Simulation summary

We ran DFT-LDA on Ga2InAsSb2 (I-4m2) and found that its cell volume V (12 atoms) is 332.3 Å³ and its volume per atom is 27.69 Å³. We ran r2SCAN meta-GGA on Zn2Mg2S3Te (Cm) and found that its cell volume V (16 atoms) is 372.6 Å³. When TaScBa2O6 (Pmm2) is calculated with r2SCAN meta-GGA, the cell volume V (Z = 1) is 141.1 Å³. We ran r2SCAN+rVV10 on SnAuAgSe4 (Imma) and found that its cell volume V is 687.7 Å³, its number of formula units Z is 4 and its volume per atom is 24.56 Å³. When LaYTi2O6 (P4/mmm) is calculated with SevenNet-0 (machine-learned potential), the cell volume V is 120.8 Å³ and the number of formula units Z is 1. When Ir5V3 (Amm2) is calculated with DFT (PBEsol), the cell volume V is 216.6 Å³ and the number of formula units Z is 2. When MoZrS4 (Pm) is calculated with HSE06+D3(BJ), the cell volume V (6 atoms) is 110.9 Å³. We ran r2SCAN meta-GGA on TlPTeO5 (P-1) and found that its cell volume V (Z = 2) is 267.4 Å³. We ran PET-OMat-S (machine-learned potential) on AgNi3Mn2 (P4/mmm) and found that its cell volume V is 76.98 Å³, its number of atoms in the cell is 6 and its volume per atom is 12.83 Å³. When Zr3GeO (Cmcm) is calculated with r2SCAN+D3(BJ), the cell volume V (Z = 4) is 331.2 Å³ and the volume per atom is 16.56 Å³. We ran DFT (PBEsol) on PbYGe (Pm) and found that its cell volume V is 144.0 Å³, its number of formula units Z is 2 and its volume per atom is 24.00 Å³. We ran DFT (PBEsol) on MgCdAs4 (F222) and found that its cell volume V is 580.5 Å³ and its number of formula units Z is 4.